Calculations on Zr2ZnN (P63/mmc) with DFT (r2SCAN) yield a lightness (L*) of 75, an a* (CIELAB colour) of 3, a CIELAB b* (+ yellow, − blue) of -3 and a colour coordinate C* (CIELAB) of 4.

Calculations on LaAg4 (I4/mmm) with DFT (r2SCAN) yield a lightness (L*) of 84, an a* (CIELAB colour) of -1, a CIELAB b* (+ yellow, − blue) of 18 and a colour coordinate C* (CIELAB) of 18.